r2SCAN meta-GGA gives K1 O2 Sb1 (space group No. 15) a minimum optical phonon frequency ω_min at the Γ point (imaginary modes negative) of 67.13 cm-1, a lattice thermal conductivity at 300 K, averaged over x, y and z of 1.950 W m-1 K-1 and an isotopically pure lattice thermal conductivity κ_pure at 300 K, averaged over x, y and z of 1.954 W m-1 K-1.
SevenNet-0 (machine-learned potential) gives Z-phase NbCrN (+1.5% shear strain between [100] and [001]) a minimum optical phonon frequency ω_min at the Γ point (imaginary modes negative) of 76.97 cm-1.
PET-OMAD-S (machine-learned potential) gives F6 Li1 Rb1 Zn1 (space group No. 149) (-0.75% uniaxial strain along [0001]) a minimum optical phonon frequency ω_min at the Γ point (imaginary modes negative) of 66.28 cm-1.
r2SCAN+D3(BJ)-ATM gives Ba2 Ga1 O6 Ta1 (space group No. 225) a minimum optical phonon frequency ω_min at the Γ point (imaginary modes negative) of 133.3 cm-1, an average ε∞ of 4.496, a directionally averaged long-wavelength refractive index of 2.120 and a ne − no of 0.000.
HSE06 hybrid DFT gives Mg2Sc6N (space group Fm-3m) a minimum optical phonon frequency ω_min at the Γ point (imaginary modes negative) of 66.01 cm-1.
r2SCAN meta-GGA predicts that HfRhP (space group F-43m) has a minimum optical phonon frequency ω_min at the Γ point (imaginary modes negative) of 209.9 cm-1 and a ne − no of 0.000.
HSE06 hybrid DFT predicts that NbIn2 (space group P4/mmm) has a minimum optical phonon frequency ω_min at the Γ point (imaginary modes negative) of 65.23 cm-1.
DFT (PBEsol) predicts that ordered AlAs0.6Sb0.4 (space group No. 44) (+1% biaxial strain in the (001) plane) has a minimum optical phonon frequency ω_min at the Γ point (imaginary modes negative) of 55.90 cm-1, a lattice thermal conductivity at 300 K, averaged over x, y and z of 25.93 W m-1 K-1 and an isotopically pure lattice thermal conductivity κ_pure at 300 K, averaged over x, y and z of 26.20 W m-1 K-1.
r2SCAN+rVV10 gives Ge1 In2 Te4 (space group No. 166) (on the lattice of GeBi2Te4) a minimum optical phonon frequency ω_min at the Γ point (imaginary modes negative) of -71.82 cm-1.
SevenNet-l3i5 (machine-learned potential) predicts that CsRb5C2O6F2 (space group Pm) has a minimum optical phonon frequency ω_min at the Γ point (imaginary modes negative) of -39.08 cm-1.
PET-OMAD-S (machine-learned potential) gives SZO (space group No. 161) a minimum optical phonon frequency ω_min at the Γ point (imaginary modes negative) of -30.80 cm-1.
r2SCAN meta-GGA gives Al3 Co1 Ti2 (space group No. 166) (on the lattice of Ti2AgAl3) a minimum optical phonon frequency ω_min at the Γ point (imaginary modes negative) of 93.75 cm-1.